At the HSE06 + SOC level, holes in ScRb₃F₆ in Fm3̄m, cubic (remark: The holes are so heavy that they may hop rather than move in bands, which the calculation assumes) shows a maximum power factor divided by relaxation time at 300 K of 12 ×10¹⁰ W/(m K² s), a maximum power factor divided by relaxation time at 600 K of 15 ×10¹⁰ W/(m K² s) and a maximum power factor divided by relaxation time at 900 K of 17 ×10¹⁰ W/(m K² s).

According to r2SCAN, SnPdY in P6̄2m, hexagonal has a N(E_F) including spin-orbit coupling of 0.33 per eV per atom.

According to HSE06, Ag2ScInTe4 in I-42m has a computed E_g (direct) of 1.59 eV.

At the r2SCAN level, PtNaIO₆ in P3̄1c, trigonal shows a ΔE_hull of 0.0 meV per atom, an energy of cohesion of 3.54 eV atom⁻¹, a mass density of 6.22 g cm⁻³ and a ΔE_f with SOC of -0.757 eV atom⁻¹.

According to rVV10, C3H6N8 in P-1 (at 1 GPa) has a frequency of the lowest Γ-point optical mode (negative values denote imaginary frequencies) of 57.78 1/cm.

According to r2SCAN, Sr6PdZn5 in Cmmm has a V_zz(Pd) of -0.44 ×10²¹ V/m², an EFG asymmetry (Pd) of 0.26, an abs(C_Q) for Pd of 6.97 MHz and a Pd NQR frequency ν_NQR (highest line) of 2.07 MHz.

At the r2SCAN level, Cr₂Ti in Fd3̄m, cubic shows a bulk modulus B_0 of 213 GPa. Experimentally, Cr2Ti (C14, P63/mmc) has a bulk modulus of 159 GPa.

According to r2SCAN, AlZn₆Ca₂ in P3̄m1, trigonal has an average Bader volume of Ca of 14.1 Å^3, an average Bader volume of Zn of 19.8 Å^3 and an average Bader volume of Al of 19.4 Å^3.

At the r²SCAN+rVV10 level, bilayer PdAsS (remark: this method failed a lab check: work of separation) shows a work of separation of 0.451 J m-2.

According to r2SCAN, CuLu₂B₄O₁₀ in P2₁/c, monoclinic has a shortest B–O distance of 1.41 Å, a shortest Cu–O distance of 1.93 Å and a shortest Lu–O distance of 2.17 Å.

According to r²SCAN+rVV10 with HSE06 band edges, H in an interstitial position in InGeTe₃ in P3̄1m, trigonal has a charge-state transition level (+/−) referenced to the VBM of 0.89 eV and a charge-state transition level (+/−) under the CBM of 0.16 eV.

At the r²SCAN+rVV10 level, C₁₈H₁₈Bi₂Br₆S₄ in P1̄, triclinic shows a band gap pressure coefficient of 23.7 meV/GPa, a computed dE_g/d ln V of -0.25 eV and a bulk modulus −V(∂P/∂V) of 10.7 GPa.

At the r2SCAN level, Sc2Hf4AsP in Amm2 (1 + 1 superlattice) shows a computed band-gap energy of 0.00 eV.

According to r2SCAN, Al₄Ag₅Ba₂Ge in Amm2, orthorhombic has a spectral position of the reflectivity minimum of 570 nm and a reflectance at the local minimum of the reflection spectrum of 52 %.

According to RPBE, Ir₂Ta in Pnma, orthorhombic has an E_ads(O) from RPBE of -1.41 eV.

At the PET-OMat-S (machine-learned potential) level, Ga₂Ru in Fddd, orthorhombic (at 6 GPa) shows a V/N of 14.0 A^3/atom.